Calculations on Ta5Ge (space group Cmmm) with HSE06 yield a cell volume of 209.9 Å³ and a number of formula units Z of 2.
Calculations on Sn$_3$Sc$_2$Se$_3$Te$_3$ (space group C2/m, #12) with MACE-MPA-0 (machine-learned potential) yield a cell volume (22 atoms) of 631.1 Å³.
With PET-OMat-S+D3(BJ) (machine-learned potential), we obtain for the cadmium zinc telluride Cd$_3$Zn$_2$Te$_5$ (space group Imm2, #44) a cell volume of 638.3 Å³, a number of formula units Z of 2 and a volume per atom of 31.92 Å³.
Calculations on Ba4MnTa3O12 (space group Im-3m) with r²SCAN+U yield a cell volume (40 atoms) of 558.0 Å³.
With r2SCAN, we obtain for Fe2HoSi2 (space group I4/mmm) a cell volume of 153.9 Å³ and a number of formula units Z of 2.
With PBEsol, we obtain for the Nd-Pt-In compound Nd$_3$Pt$_2$In$_3$ (space group P-62m, #189) a cell volume of 191.7 Å³ and a number of atoms in the cell of 8.
Calculations on Cu2CdSnTe4 (space group I-42m) with HISS yield a cell volume (16 atoms) of 482.0 Å³ and a volume per atom of 30.12 Å³.
Calculations on AlSbO$_4$ (space group Pnc2, #30) with SevenNet-l3i5 (machine-learned potential) yield a cell volume of 125.1 Å³ and a number of atoms in the cell of 12.
With PET-MAD-S 1.6 (machine-learned potential), we obtain for NiAs-type ScTe (space group P6$_3$/mmc, #194) a cell volume (Z = 2) of 103.1 Å³ and a volume per atom of 25.77 Å³.
Calculations on MgScZr (space group I4mm) with PBEsol yield a cell volume of 135.5 Å³ and a number of formula units Z of 2.
With r²SCAN+rVV10, we obtain for K2PdAs2 (space group Cmcm) a cell volume of 548.4 Å³ and a number of atoms in the cell of 20.
With r2SCAN, we obtain for the strontium rhenium oxide SrReO$_4$ (space group I4$_1$/a, #88) a cell volume (24 atoms) of 355.4 Å³ and a volume per atom of 14.81 Å³.